First-principles data

HSE06 gives a Ga_Ge-Al_Ge pair in rutile GeO2 [P42/mnm, #136] (remark: the host may rearrange around Al_Ge–Ga_Ge(+1); shallow levels aren't counted) a highest stable charge of 1 e. HSE06 predicts that Mg on Si's site next to O on N's site in β-Si3N4 [P63/m] (remark: shallow levels aren't counted) has a highest stable charge of 1 e. HSE06 predicts that La on Al's site in α-Al2O3 [R-3c] (remark: shallow levels aren't counted) has a highest stable charge of 2 e and a lowest stable charge of 0 e. HSE06 predicts that a V_Y-N_O pair in cubic Y2O3 (remark: shallow levels aren't counted) has a highest stable charge of 4 e. HSE06 gives a H_i-Ag_Si pair in diamond cubic Si (remark: shallow levels aren't counted) a highest stable charge of 1 e and a lowest stable charge of -1 e. HSE06 gives a Si_C-P_C pair in diamond (C) (remark: shallow levels aren't counted) a highest stable charge of 1 e. HSE06 predicts that F on O's site next to a vacancy of O in α-SnO [P4/nmm] (remark: shallow levels aren't counted) has a highest stable charge of 3 e and a lowest stable charge of 1 e. HSE06 predicts that a Fe_Ga-Be_Ga pair in beta-Ga2O3 (remark: shallow levels aren't counted) has a highest stable charge of 1 e and a lowest stable charge of -2 e. HSE06 predicts that Mg on B's site in BN [F-43m] (remark: shallow levels aren't counted) has a highest stable charge of 1 e and a lowest stable charge of -1 e. HSE06 predicts that a V_O-Ti_Hf pair in HfO2 [Pca21, #29] (remark: shallow levels aren't counted) has a highest stable charge of 2 e and a lowest stable charge of -4 e. HSE06 predicts that a Ga_Zr-C_O pair in monoclinic ZrO2 (remark: the host may rearrange around C_O–Ga_Zr(+5); C_O–Ga_Zr(+5) may not be converged; shallow levels aren't counted) has a highest stable charge of 5 e. HSE06 predicts that Zn on Cu's site next to interstitial H in Cu2O [Pn-3m] (remark: shallow levels aren't counted) has a highest stable charge of 2 e and a lowest stable charge of -1 e.